First-principles data

Within r²SCAN, wurtz-stannite Cu2MnSiSe4 is found to have a modulus of rigidity of 24.9 GPa, a Young's modulus of 66.4 GPa, a Poisson ratio of 0.33, a crystal density of 5.03 g/cm3, a K of 66.7 GPa and a universal anisotropy index A^U of 0.20.